Computed values

According to PET-MAD-S 1.6 (machine-learned potential), hexagonal SrAlSn (P6_3/mmc) has a cell volume of 348.0 Å³ and a number of atoms in the cell of 12.

At the r²SCAN level, rhombohedral Li4NF (R-3m) shows a unit-cell volume (hexagonal axes) of 177.2 Å³ and a number of formula units Z of 3.